Rb2Li2SiO4 (P-1) was studied in DFT-r2SCAN, where its theoretical least direct gap equals 4.88 eV.
orthorhombic BaCu₆O₄ (No. 60) was studied in r2SCAN+U, where its theoretical least direct gap equals 1.69 eV.
Be2FeF6 (C2/c) was studied in DFT-HSE06, where its theoretical least direct gap equals 4.19 eV.
orthorhombic AmCeS₃ (No. 62) was studied in DFT-HSE06, where its theoretical least direct gap equals 1.43 eV.